- Cu2HgSiSe3S in Cm, No. 8, holes in the valence band: r2SCAN with spin–orbit coupling (remark: The undoped crystal's own electrons and holes change the coefficient by 10 μV/K or more up to 10¹⁹ per cm³ at 600 K and up to 10²⁰ at 900 K, and the second set's often at heavier doping and lower temperature too. Those values, of which some even have their sign reversed, hang on the gap, and on giving electrons and holes the same relaxation time. r2SCAN usually makes a gap too narrow. HSE06 gives these bands a gap of 1.05 eV) Seebeck coefficient at 600 K (doping 1e+18 per cm³) -11 μV/K, Seebeck coefficient at 600 K (doping 1e+19 per cm³) 456 μV/K, Seebeck coefficient at 600 K (doping 1e+20 per cm³) 301 μV/K, Seebeck coefficient at 600 K (doping 1e+21 per cm³) 148 μV/K